Q: What does DFT (r2SCAN) give for tetragonal NbCr2Ni9 (space group P4/mmm)?
A: The magnetic moment is 0.46 μB per atom.

Q: What does DFT (r2SCAN) give for lukkulaisvaaraite (Ag2Pd14Te9)?
A: The interband ε2 (3 eV) is 8.6 and the interband ε2 (5 eV) is 6.4.

Task: estimate the r2SCAN with HSE06 band edges result for Mg on the Y site in rhombohedral Y3IrO6 (space group R-3) (at the defect's most favorable μ limit) (remark: further charges may be stable).
Answer: formation energy with Fermi level in mid gap -0.51 eV

Task: estimate the r2SCAN+rVV10 result for Cl on the S site (site 2 of 2) in a sheet of NiCuS4 (on 1 of 24 sublattice sites).
Answer: work function 5.26 eV

Q: What does DFT (r2SCAN) give for monoclinic Ag4Au3Zn (space group C2/m)?
A: The mean interband ε2 from 800 to 2500 nm is 26.

Q: What does r2SCAN+SOC give for K3GaH6 (space group Cmc21)?
A: The valence spin splitting is 0.00 meV and the conduction spin splitting is 0.00 meV.

Task: estimate the DFT (PBEsol) result for Ba6HfTi3O14 (space group Amm2).
Answer: formation energy -3.24 eV per atom

Task: estimate the DFT (r2SCAN) result for rhombohedral Pd2ZnIn4 (space group R-3m).
Answer: wavelength (dip in reflectance) 540 nm and reflectance (dip in reflectance) 70 %

Task: estimate the DFT (r2SCAN) result for rhombohedral YPt4GaAl2 (space group R-3m).
Answer: plasma frequency 5.07 eV, rms Fermi velocity 9.03 ×10⁵ m/s, resistivity times mean free path 17.7 ×10⁻¹⁶ Ω m², lowest plasma frequency 3.44 eV, highest plasma frequency 5.71 eV and resistivity times mean free path along best axis 13.9 ×10⁻¹⁶ Ω m²

Q: What does DD-RSH-CAM give for Mg on the Dy site in orthorhombic Dy2OS2 (space group Pnma) (4c lattice site at (0.16, 0.25, 0.76) in reduced coordinates) (remark: further charges may be stable; 4f levels left out)?
A: The transition level above valence band (0/-1) is 0.60 eV and the transition level below conduction band (0/-1) is 3.00 eV.

Q: What does DFT (r2SCAN) give for triclinic CuCr2O6(010) surface (space group P-1) (outermost layer half a layer of Cu, subsurface O)?
A: The outer atoms move out from slab middle (Cu) is -0.77 Å.

Q: What does DFT (PBEsol) give for InGa2AlP4 (space group I-42m)?
A: The volume is 21.4 Å³ per atom.